DFT results

fluorite-type BaBr2 (Fm-3m) was studied in MS-B86bl, where its conventional cell volume (12 atoms) equals 483.9 Å³. Within WC, Ni2CuAl (#123) is found to have a conventional cell volume of 44.67 Å³, a number of atoms in the cell of 4 and a volume per atom of 11.17 Å³. Ta4NbC4 (#87) was studied in DFT (r2SCAN), where its conventional cell volume (18 atoms) equals 218.9 Å³ and its volume per atom equals 12.16 Å³. zinc-blende InSb (F-43m) was studied in r2SCAN+D3(BJ), where its conventional cell volume (Z = 4) equals 274.8 Å³. Within DFT (PBE), HfSnSe4 (#65) is found to have a conventional cell volume of 330.1 Å³ and a number of atoms in the cell of 12. Within DFT (r2SCAN), strontium metavanadate (SrV2O6) (#62) is found to have a conventional cell volume (Z = 4) of 449.3 Å³. K4Au6S5 (P-62c) was studied in r2SCAN+rVV10, where its conventional cell volume equals 774.6 Å³ and its number of atoms in the cell equals 30. Sr3AlO (Pm-3m) was studied in r2SCAN+rVV10, where its conventional cell volume equals 136.4 Å³ and its number of atoms in the cell equals 5. YTaO4 (C2/m) was studied in DFT (PBE), where its conventional cell volume equals 372.9 Å³, its number of atoms in the cell equals 24 and its volume per atom equals 15.54 Å³. Within DFT (r2SCAN), B1 yttrium nitride is found to have a conventional cell volume of 117.4 Å³ and a number of formula units Z of 4. MgScCuZn (F-43m) was studied in PET-MAD-S 1.6 (machine-learned potential), where its conventional cell volume equals 267.6 Å³ and its number of formula units Z equals 4. InGaPSb (#160) was studied in HISS, where its conventional cell volume (hexagonal axes) equals 642.7 Å³, its number of formula units Z equals 6 and its volume per atom equals 26.78 Å³. Within OFR2, Cu3VSe3Te (#160) is found to have a conventional cell volume (hexagonal axes) of 527.2 Å³, a number of atoms in the cell of 24 and a volume per atom of 21.97 Å³. Within CHGNet 0.3.0 (machine-learned potential), AgSbTi2O6 (#146) is found to have a conventional cell volume (hexagonal axes, 30 atoms) of 404.3 Å³. Within DFT (r2SCAN), Ag2BiO4 (#10) is found to have a conventional cell volume (7 atoms) of 116.5 Å³. iron palladium (FePd) (#221) was studied in MACE-MPA-0 (machine-learned potential) (remark: not the ground state), where its conventional cell volume (2 atoms) equals 28.70 Å³ and its volume per atom equals 14.35 Å³. CdIBr (#156) was studied in r2SCAN+rVV10, where its conventional cell volume equals 96.87 Å³ and its number of formula units Z equals 1. CsNa5Bi2 (#71) was studied in r2SCAN+rVV10, where its conventional cell volume equals 635.5 Å³ and its number of atoms in the cell equals 16. Ti6Nb3FeIr2 (#65) was studied in PET-OMat-S (machine-learned potential), where its conventional cell volume equals 383.2 Å³ and its number of atoms in the cell equals 24. LiCuP3O9 (#19) was studied in DFT (r2SCAN), where its conventional cell volume (56 atoms) equals 616.6 Å³. Ga2SiSe (I-42d) was studied in r2SCAN+rVV10, where its conventional cell volume (16 atoms) equals 366.6 Å³. Within DFT (r2SCAN), Ba2ZrGeO6 (#123) is found to have a conventional cell volume (10 atoms) of 135.2 Å³. yttrium orthoaluminate (YAlO3) (#148) was studied in TM, where its conventional cell volume (hexagonal axes) equals 337.9 Å³ and its number of formula units Z equals 6. Within DFT (r2SCAN), europium disilicate (Eu2Si2O7) (#12) is found to have a conventional cell volume of 299.6 Å³ and a number of formula units Z of 2.